Computed values

Compound, Space group, System, Functional, Room-temperature resistivity [μΩ·cm]
Pd2LiH, I4/mmm, -, r²SCAN, 4.4
Mo2NbW, Fm-3m, keeping the TaNbMo2 lattice, GGA-PBEsol, 5.2